Calculated properties

Q: What does r2SCAN+rVV10 give for the (0001) face of trigonal cadmium bromide (CdBr2) (space group P-3m1)?
A: The surface semilocal ionisation energy is 7.55 eV and the surface semilocal electron affinity is 4.10 eV.

Task: estimate the r2SCAN+rVV10 result for a (0001)-oriented trigonal PdZn3Na2Cl12 surface (space group P-31m).
Answer: surface semilocal ionisation energy 8.20 eV and surface semilocal electron affinity 6.26 eV

Q: What does r2SCAN+rVV10 give for a (110)-oriented tetragonal HgMgGeS4 surface (space group I-4)?
A: The surface semilocal ionisation energy is 6.73 eV and the surface semilocal electron affinity is 4.70 eV.